Q: What does r2SCAN+DMFT on the frontier bands at 600 K give for monoclinic O5 V1 Y2 in C2/c?
A: The instantaneous local moment along one axis by DMFT on the frontier bands is 1 μB.